Simulation summary

We ran GAM on Ge4 Mo1 Nb1 (C2/m) and found that its unit cell volume is 182.5 Å³ and its number of atoms in the cell is 12.

When Al1 Lu1 O3 (R3c) is calculated with SevenNet-0+D3(BJ) (machine-learned potential), the cell volume (hexagonal axes, 30 atoms) is 301.7 Å³ and the volume per atom is 10.06 Å³.